Au2Ir2Te5 in Pm, no. 6; r2SCAN+rVV10; magnetic moment: 0.00 μB per atom